monoclinic Ho(C2O4)F·4H2O [C2/c, monoclinic]
functional: hybrid DFT (HSE06)
remark: 4f levels left out
calculated band gap: 5.7 eV